Calculated properties

Task: estimate the r2SCAN result for La₂AgIn (Pmm2).
Answer: resistivity times mean free path along worst axis 30.9 ×10⁻¹⁶ Ω m²

Q: What does r2SCAN give for La₂AgZn₂ (P4/mbm)?
A: The mean Bader charge (La) is 1.08 e, the mean Bader charge (Ag) is -0.86 e and the mean Bader charge (Zn) is -0.65 e.

Task: estimate the r2SCAN result for NaLiBeGeSe4 (I-4) (+1% uniaxial strain along [001]).
Answer: calculated band gap 2.4 eV

Task: estimate the HSEsol+SOC result for Cs₂GeP₂ (Ibam) (biaxially strained by -2.4% in the (100) plane).
Answer: calculated smallest direct gap 2.342 eV, energy relative to the unstrained cell 7.292 meV/atom and mean in-plane stress, positive in tension -1.499 GPa

Q: What does r2SCAN+rVV10 give for a neutral antimony monovacancy in InGa₂Sb₃ (Cc) (4a site (0.37, 0.41, 0.11), Sb-rich conditions)?
A: The unrelaxed formation energy is 3.32 eV.

Q: What does r2SCAN give for RhCuZn4 (Cmcm)?
A: The interband ε2 (0.5 eV) is 74, the interband ε2 (0.75 eV) is 55, the interband ε2 (1 eV) is 36, the interband ε2 (1.25 eV) is 29, the interband ε2 (1.5 eV) is 18 and the interband ε2 (2 eV) is 13.

Q: What does r2SCAN give for NiPd4Cu3 (P4/mmm)?
A: The log moment slope with log volume is 0.67 and the hydrostatic bulk modulus is 172 GPa.

Q: What does BEEF-vdW give for YAuGa (P6₃/mmc) (remark: without LO-TO splitting)?
A: The highest zone-center phonon is 196 cm⁻¹.

Task: estimate the EV93 result for SiBi₄Te₇ (P-3m1) (remark: doubtful).
Answer: mean electronic relative permittivity 29.29 and long-wavelength refractive index (mean over directions) 5.412

Q: What does r2SCAN give for ScCu₈ (I4/mmm)?
A: The nearest neighbours (Cu–Cu) is 2.47 Å and the nearest neighbours (Sc–Cu) is 2.63 Å.

Q: What does r2SCAN give for V₂FeCo (P4/mmm)?
A: The field gradient Vzz (V) is 0.67 ×10²¹ V/m², the field gradient's asymmetry (V) is 0.21, the quadrupole coupling size (V) is 0.842 MHz, the highest NQR line (V) is 0.180 MHz, the field gradient Vzz (Fe) is -0.06 ×10²¹ V/m² and the field gradient's asymmetry (Fe) is 0.00.

Task: estimate the r2SCAN+rVV10 result for Ag₃AsSe₄ (I-42m).
Answer: mean Bader charge (Ag) 0.34 e, mean Bader charge (As) 0.65 e and mean Bader charge (Se) -0.42 e

Task: estimate the r2SCAN result for Li₂TiS₃ (C2/m).
Answer: bulk modulus 54 GPa

Task: estimate the r2SCAN result for CdCrPa2O8 (I-4).
Answer: sizes of spin moments (with spin-orbit coupling, Cr) 1.53 μB and net spin moment (with spin-orbit coupling) 2.00 μB per formula unit

Task: estimate the r2SCAN+rVV10 result for Pb₂Ti₃O₈ (C2/m).
Answer: volume 14 Å³ per atom

Task: estimate the r2SCAN result for Na₂Pd₃S₄ (Fddd).
Answer: volume 21 Å³ per atom